According to HSE06, tetragonal AlInP2 (112) [zincblende (110)] on top of tetragonal InGaP2 (100) [zincblende (110)], fit 4 (remark: not checked against measurements) has a valence band discontinuity ΔEv (positive if higher in AlInP2) of -0.26 eV and a conduction band discontinuity ΔEc (positive if higher in AlInP2) of 0.13 eV.

According to r²SCAN shifted to the HSE06 gap, NaMg2(SeO3)2(OH) (Pnma) has a n∞ of 1.71, an optical permittivity ε_opt of 2.92, a n(589 nm) of 1.73, a static electronic birefringence of 0.065, a birefringence value (Δn) at λ = 589 nm of 0.070 and an Abbe coefficient of 43.

According to PBEsol, LaTa2Ge2 (I4/mmm) has a bulk resistivity at room temperature of 15.3 μΩ·cm.

At the r²SCAN+rVV10 level, La4AuAsS2 (P2/m) shows a single-crystal elastic constant C11 of 114 GPa, a single-crystal elastic constant C12 of 52.1 GPa, a single-crystal elastic constant C13 of 64.6 GPa, a single-crystal elastic constant C22 of 114 GPa, a single-crystal elastic constant C23 of 58.0 GPa and a single-crystal elastic constant C33 of 101 GPa.